Compound	Space group	Functional	Formation energy relative to the convex hull [meV atom⁻¹]	Electronic density of states at the Fermi level N(EF) [per eV per atom]	γ_bare [mJ/(mol K²)]	Crystal density [g/cm^3]	Formation energy with SOC [eV atom⁻¹]
lead manganite (PbMnO3)	P2/c, #13	r2SCAN+U+rVV10	127	0.33	3.90	7.02	-1.504